DFT results

At the vdW-DF2 level, CeSeF [P4/nmm] (remark: other calculations of this phase find no net moment) shows a total spin moment of 1.00 μB per formula unit.

According to DFT-r2SCAN, Ba6Sn2NBr [P21/c] has a magnetic moment of 0.00 μB per formula unit.

At the DFT-r2SCAN level, MnTi₃ [Pm3̄m] (remark: doubtful; another spin order may be lower) shows a total spin moment of 0.50 μB per formula unit.

According to HISS, Ag₂Cu₄MoTi [P4̄m2] (remark: another spin order may be lower) has a total spin moment of 6.14 μB/formula unit.

According to DFT-r2SCAN, Pb₃Ca₅ [P6₃/mcm] has a total spin moment of 0.00 μB/formula unit.

According to DFT-r2SCAN, K2Cu5Te5 [Cmcm] has a total magnetic moment of 0.00 μB per formula unit.

At the DFT-r2SCAN level, AlGaMnO₄ [Imma] shows a magnetic moment per formula unit of 0.00 μB.

According to DFT-r2SCAN, Nb₃Mg₂Pb₄SbO₂₀ [Pc] has a net magnetic moment of 0.00 μB/formula unit.

At the DFT-r2SCAN level, ScCs₂P₂O₆ClF₂ [P3̄m1] shows a net moment per formula unit of 0.00 μB.

According to r²SCAN+D4, Hf2C [R-3m] has a total spin moment of 0.00 μB/formula unit.

According to r²SCAN+D4, WO₃N [I4mm] has a net moment per formula unit of 0.00 μB.

According to r²SCAN+rVV10, AmCs₂O₂Cl₄ [C2/m] has a total spin moment of 3.00 μB per formula unit.

According to DFT-r2SCAN, NaSrTi2VSiO10 [C2] has a magnetic moment of 0.00 μB per formula unit.

At the DFT-HSE06 level, Sn₂TiO₄ [P4₂/mbc] shows a total spin moment of 0.00 μB per formula unit.

At the DFT-PBEsol level, AgCo [P6₃/mmc] (remark: another spin order may be lower) shows a net magnetic moment per formula unit of 1.70 μB.

According to r²SCAN+rVV10, In₂Cd₃Se₆ [R3] has a net magnetic moment of 0.00 μB per formula unit.

According to DFT-r2SCAN, Al₄ZnNi₈Mn₃ [P4/mmm] has a magnetic moment of 14.84 μB/formula unit.

According to DFT-PBE, CdNiS2 [R3m] (remark: another spin order may be lower) has a total spin moment of 1.23 μB/formula unit.

At the TM level, 1T-VS₂ [P3̄m1] shows a magnetic moment per formula unit of 0.79 μB.

According to r²SCAN+rVV10, CaLiH₃ [Pm3̄m] has a total magnetic moment of 0.00 μB/formula unit.

According to DFT-PBE, Li₂CN₂ [I4/mmm] has a net magnetic moment of 0.00 μB/formula unit.

At the r²SCAN+rVV10 level, LaHfSbO6 [C2/c] shows a net magnetic moment of 0.00 μB/formula unit.

According to DFT-r2SCAN, raspite (WPbO₄) [P2₁/c] has a net magnetic moment per formula unit of 0.00 μB.

According to DFT-r2SCAN, ZnPd₅P [P4/mmm] has a total spin moment of 0.00 μB per formula unit.

According to r²SCAN+rVV10, Nb₂MgO₆ [P4₂/mnm] has a total magnetic moment of 0.00 μB per formula unit.

At the DFT-PBEsol level, Cu₂AgCo [P6/mmm] (remark: another spin order may be lower) shows a magnetic moment of 1.74 μB/formula unit.

At the DFT-HSE06 level, Mg₂K₂AsP [Pmma] shows a magnetic moment of 0.00 μB/formula unit.

At the DFT-r2SCAN level, NiMoTaB₂ [Imm2] shows a net magnetic moment per formula unit of 0.00 μB.

According to PW91, perovskite CoKF₃ [Pm3̄m] (remark: not the ground state) has a net moment of 0.00 μB/formula unit.

According to DFT-r2SCAN, Zr₄InAl₃C₅Bi₂ [P6̄m2] has a total magnetic moment of 0.00 μB/formula unit.

At the r²SCAN+rVV10 level, Tl₅Te₃ [I4/mcm] shows a net magnetic moment of 0.00 μB per formula unit.

According to r²SCAN+rVV10, Th₂SrN₃F [R3̄m] has a net moment of 0.00 μB/formula unit.